DFT results

Calculations on KMg3In2 in Immm with r²SCAN yield an energy above the convex hull of 26 meV atom⁻¹, an E_coh of 1.94 eV per atom, a DOS at the Fermi level of 0.56 per eV per atom, a bare Sommerfeld coefficient of 7.92 mJ/(mol K²) and a ρ of 3.40 g/cc.
Calculations on Pd3CdH in Pm-3m (element: H) with r2SCAN, harmonic, at constant volume yield a harmonic heat capacity CV at 298 K (r2SCAN) of 116.0 J/(mol K).